At the r²SCAN level, Fe2CoInN [P4/mmm, no. 123] shows a log-log slope of magnetic moment versus volume of 0.94 and a B of 180 GPa.